Compound, Space group, Functional, M_tot per f.u. [μ_B]
Ti3VO6, "R3, no. 146", rev-vdW-DF2, 0.95
Y3NiO6, P21/c, r2SCAN+U, 0.00
Mn3SnSb2, P63/mmc, r2SCAN, 10.76
CuCl2, "Pnma, no. 62", r2SCAN+rVV10, 0.00